Computed values

RuGaMnO6 (P42nm) by DFT (r2SCAN) -> volume 9.9 Å³ per atom
Rb2SrO4 (Fddd) by DFT (r2SCAN) -> volume 21.4 Å³ per atom
Ga-doped 3C-SiC (10^19 cm⁻³) grown at 2200 °C with an anion share of 1 by HSE06 defect energies in mass action (remark: in holes, at the solubility limit) -> log10 of the doping limit per cm³ 18.75
NbTaC2 (P4/mmm) by DFT-PBEsol (remark: without LO-TO splitting) -> highest zone-center phonon frequency 612 cm⁻¹